Computed values

formula & symmetry & method & mean ε2 over 800–2500 nm (interband only, no Drude term) \\
\hline
Ca4Pt3Cu & Pmm2 & r²SCAN & 18 \\
Cu$_4$SrAs$_2$ & No. 166 & r²SCAN & 6.7 \\
ZrScAs$_2$ & No. 123 & r²SCAN & 8.0 \\
SnPtNd & No. 189 & r²SCAN & 20 \\
PdMoNbTi & No. 99 & r²SCAN & 45 \\
LaNiAgSn2 & P4/nmm & r²SCAN & 24 \\
Pd6AgBi2 & C2/m & r²SCAN & 43 \\
ZrCo4Si2 & P42/mnm & r²SCAN & 40 \\
Pt$_4$Pd$_4$Ta & No. 139 & r²SCAN & 45 \\
AlCo$_2$Ge$_2$ & No. 164 & r²SCAN & 19 \\